Formula; Symmetry; Theory; Result
Zn15TcO16; Cm; r²SCAN; "cell volume V 770.6 Å³; number of formula units Z 2"
Ir3Sb2Te4; P2_1/c; r2SCAN+rVV10; "unit cell volume (18 atoms) 405.5 Å³; volume per atom 22.53 Å³"
Ca3Al3Sn2VO14; P321; PET-OMAD-S+D3(BJ) (machine-learned potential); "volume of the unit cell 275.8 Å³; number of atoms in the cell 23"
NbPd2Al; P4/mmm; r²SCAN; "cell volume 60.32 Å³; number of formula units Z 1"